At the PET-OMAD-S (machine-learned potential) level, CaZn2Al2 (space group Fmmm) shows a unit cell volume of 373.1 Å³ and a number of atoms in the cell of 20.
At the r2SCAN level, tetragonal Ga$_{11}$Ti$_5$ (space group P4mm) shows a unit cell volume (Z = 1) of 246.2 Å³.
At the PBEsol level, orthorhombic GaSc$_5$Y$_2$N$_8$ (space group C222) shows a unit cell volume (32 atoms) of 379.0 Å³ and a volume per atom of 11.84 Å³.
At the PBEsol level, monoclinic lead(II) zirconate (space group P2$_1$/m) shows a unit cell volume (Z = 2) of 136.9 Å³ and a volume per atom of 13.69 Å³.
At the PBEsol level, Hg2Mg3S5 (space group R3m) shows a unit cell volume (hexagonal axes) of 709.4 Å³ and a number of formula units Z of 3.
At the r2SCAN level, tetragonal Zn$_3$Au$_2$Rh (space group P4/mmm) shows a unit cell volume (6 atoms) of 88.97 Å³.
At the WC level, cubic ZrPbSr$_2$O$_6$ (space group Fm$\bar{3}$m) shows a unit cell volume (40 atoms) of 589.6 Å³.
According to HSE06, trigonal Cd$_2$SrP$_2$ (space group P$\bar{3}$m1) has a unit cell volume (Z = 1) of 119.9 Å³.
According to BEEF-vdW, monoclinic PbCdC$_4$N$_4$S$_4$ (space group C2) (remark: doubtful: it relaxed to a cell whose proportions differ from the given one's by over 8%) has a unit cell volume (Z = 2) of 610.8 Å³.
According to r2SCAN, CsCl-type ruthenium monoaluminide has a unit cell volume (2 atoms) of 26.54 Å³.
According to PBEsol, Mg2AlGa3O8 (space group R-3m) has a unit cell volume (hexagonal axes, 42 atoms) of 429.2 Å³.
At the HSE06 level, double perovskite CaBa$_2$TeO$_6$ shows a unit cell volume of 592.4 Å³, a number of atoms in the cell of 40 and a volume per atom of 14.81 Å³.
At the PBEsol level, tetragonal Tl$_4$GeBi$_2$S (space group I$\bar{4}$2m) shows a unit cell volume of 559.4 Å³ and a number of atoms in the cell of 16.
According to PBEsol, monoclinic Sc$_2$AsN (space group Cm) has a unit cell volume (24 atoms) of 453.9 Å³.
According to PBE, kesterite copper zinc tin sulphide has a unit cell volume (Z = 2) of 330.9 Å³ and a volume per atom of 20.68 Å³.
According to rVV10, MnAl (space group P4/mmm) has a unit cell volume (2 atoms) of 25.61 Å³.
According to r2SCAN+rVV10, tetragonal Al$_4$CuNi$_2$ (space group I4/mmm) has a unit cell volume of 185.4 Å³, a number of formula units Z of 2 and a volume per atom of 13.24 Å³.
According to PET-OMat-S (machine-learned potential), Pd12ZnAl3 (space group P4/mmm) has a unit cell volume (16 atoms) of 238.2 Å³.
At the r2SCAN+D4 level, monoclinic dibismuth triselenide (space group C2/m) shows a unit cell volume (Z = 4) of 584.6 Å³.
At the GFN1-xTB (tight binding) level, rhombohedral Ga$_4$InP$_3$As$_2$ (space group R3m) shows a unit cell volume (hexagonal axes) of 702.4 Å³, a number of atoms in the cell of 30 and a volume per atom of 23.41 Å³.
At the PET-OMAD-S+D3(BJ) (machine-learned potential) level, bixbyite diindium trioxide shows a unit cell volume of 1036 Å³ and a number of atoms in the cell of 80.
According to PBE+U, monoclinic Mn$_8$Rb$_3$O$_{17}$ (space group Cm) has a unit cell volume of 728.0 Å³, a number of formula units Z of 2 and a volume per atom of 13.00 Å³.
At the r2SCAN+U level, triclinic nickel ultraphosphate (space group P$\bar{1}$) shows a unit cell volume of 782.7 Å³ and a number of formula units Z of 4.
According to HISS, hexagonal SnBiCu$_6$ (space group P$\bar{6}$m2) has a unit cell volume (Z = 1) of 121.0 Å³ and a volume per atom of 15.12 Å³.